First-principles data

At the DFT (r2SCAN) level, KAlAs₂O₇ in #2 shows a mean Bader basin volume (K) of 20.2 Å³, a mean Bader basin volume (Al) of 3.2 Å³, a mean Bader basin volume (As) of 7.6 Å³ and a mean Bader basin volume (O) of 15.5 Å³.

According to DFT (r2SCAN), Yb₂AlSi₂ in #127 has an absorption of a small sphere in water (400 to 700 nm) of 13 μm²/μm³ and an absorption of a small sphere in water (700 to 1350 nm) of 6.7 μm²/μm³.

According to DFT (r2SCAN), the (010) surface plane of Ca₆Zn₂O in #14 (Ca-terminated, with Ca and Zn beneath) has a surface energy of 0.56 J/m².

According to DFT (r2SCAN), Y₄ScRu₅ in #123 has a resistivity times mean free path along worst axis of 10.3 ×10⁻¹⁶ Ω m².

At the DFT (r2SCAN) level, Ti10Sb6P in P-31m shows a nearest neighbours (Ti–P) of 2.45 Å, a nearest neighbours (Ti–Ti) of 2.73 Å and a nearest neighbours (Ti–Sb) of 2.77 Å.

At the DFT (r2SCAN) level, NH₄MnAs₃S₆ in #146 shows a bulk modulus of 22 GPa.

According to DFT (r2SCAN), Sr₂Cu₃Ga₄Ge in #115 has a plasma frequency of 4.91 eV, a rms Fermi velocity of 6.79 ×10⁵ m/s, a resistivity times mean free path of 14.3 ×10⁻¹⁶ Ω m², a lowest plasma frequency of 3.44 eV, a highest plasma frequency of 5.50 eV and a resistivity times mean free path along best axis of 11.5 ×10⁻¹⁶ Ω m².

According to DFT (r2SCAN), the (110) surface of Ba2ZnSi2O7 in C2/c (ending in O over O and Si) has an outer atoms move out from slab middle (O) of -0.23 Å.

According to r2SCAN shifted to the HSE06 gap, Na₂ZnSiO₄ in #7 has an onset of direct absorption at 1 per μm of 5.64 eV, a theoretical onset above band gap of 0.53 eV, an onset of direct absorption at 10 per μm of 6.25 eV, a direct absorption at 589 nm of 0.00 per μm and an efficiency of an ideal solar cell 0.5 μm thick by direct absorption of 0.0 %.

At the DFT (r2SCAN) level, AuSe2 in Pma2 shows a states at Fermi level with spin-orbit coupling of 0.04 per eV per atom.

At the PBEsol+D3(BJ) level, a sheet of Mg2Al2Se3Te2 in P-3m1 (2 layers) shows a cleavage energy of 0.49 J/m².

At the r2SCAN+rVV10 level, AuSn₅Se₄ in #87 shows a density of 7.27 g/cm³, an energy above competing phases of 54 meV/atom, a cohesive energy of 3.55 eV/atom and a states at Fermi level of 0.28 per eV per atom.

At the hybrid DFT (HSE06) level, the (0001) surface plane of CaGa₂As₂ in #194 (Ga-terminated, with As beneath, from the bulk band edges) shows a surface ionization energy of 4.11 eV.

According to rev-vdW-DF2, GeSn₂Zn₃O₆ in #99 (on the lattice of CdSn2Zn3O6) has a theoretical band gap of 1.44 eV.

According to r2SCAN+rVV10, W-ended CuAl2-structured W₂B (001) covered by Ni (111) (remark: this method failed its lab check) has a work of separation of 5.59 J/m², a work of adhesion (at most twice the metal's surface energy) of 4.94 J/m² and a contact angle of 0 degrees.

According to r2SCAN+U, Mn2P3O10 in P-1 has a nearest neighbours (P–O) of 1.48 Å and a nearest neighbours (Mn–O) of 1.94 Å.